crystal	symmetry	functional	result
MnNi4Al3	R-3m	r²SCAN, quasi-harmonic to first order, at constant pressure, with the electrons' part, if any	C_P (r²SCAN, T = 300 K) 185.6 J/(mol K)
AgIn2AsTe2	I-4m2	r²SCAN+rVV10	heat capacity at 50 K and constant volume 71.4 J/(mol K); heat capacity at 100 K and constant volume 115.2 J/(mol K); heat capacity at 200 K and constant volume 139.2 J/(mol K); heat capacity at 298 K and constant volume 144.6 J/(mol K); heat capacity at 600 K and constant volume 148.2 J/(mol K); heat capacity at 1000 K and constant volume 149.4 J/(mol K)